Simulation summary

According to Meep, on r2SCAN with the gap of HSE06, Ta2Bi4SrO11Te [Pmc21, no. 26] (gap: HSE06, wavelength: 248, period: 100, width: 30, height: 240) has a transmission of the wire grid at 248 nm of 24 %.